First-principles data

Q: What does LAK give for N at the O position (N_O) (site 1 of 3) in SnTi₃O₈ (Immm, orthorhombic) (12.5% N-doped)?
A: The computed largest gap near EF is 1.322 eV and the computed energy gap between occupied and unoccupied states is 1.322 eV.